According to r²SCAN, Ba2SrSc4O9 in R-3m has a cell volume V (hexagonal axes, Z = 3) of 680.8 Å³.
According to PBEsol, A15 Nb3Pb in Pm-3n has a cell volume V of 148.9 Å³ and a number of formula units Z of 2.
At the r²SCAN level, Fe$_4$LiN$_4$ in P2$_1$/m, #11 shows a cell volume V of 193.5 Å³ and a number of atoms in the cell of 18.
At the CHGNet 0.3.0 (machine-learned potential) level, NiAs-type ZrTe in P6$_3$/mmc, #194 shows a cell volume V of 96.77 Å³, a number of atoms in the cell of 4 and a volume per atom of 24.19 Å³.
According to r2SCAN+rVV10, WSTe in R3m, #160 has a cell volume V (hexagonal axes) of 193.7 Å³ and a number of formula units Z of 3.
At the r2SCAN+U level, Ti$_2$CaO$_4$ in Cmcm, #63 shows a cell volume V (28 atoms) of 309.7 Å³ and a volume per atom of 11.06 Å³.
At the PBE level, TiNbRu2 in P4/mmm shows a cell volume V of 61.48 Å³ and a number of formula units Z of 1.
According to HSE06, TlBr$_2$I in P6$_3$/mmc, #194 has a cell volume V of 410.9 Å³, a number of formula units Z of 2 and a volume per atom of 51.36 Å³.
According to r2SCANh, WB$_4$ in P6$_3$/mmc, #194 has a cell volume V of 82.10 Å³ and a number of atoms in the cell of 10.
According to rev-vdW-DF2, Li2SrZn in R3m has a cell volume V (hexagonal axes) of 310.0 Å³, a number of formula units Z of 3 and a volume per atom of 25.83 Å³.
According to r2SCAN+U, Ni$_2$SiO$_4$ in Pmma, #51 has a cell volume V (Z = 2) of 137.2 Å³ and a volume per atom of 9.800 Å³.
According to PBE, PtRh$_3$Ni$_4$ in P$\bar{4}$m2, #115 has a cell volume V of 102.2 Å³ and a number of atoms in the cell of 8.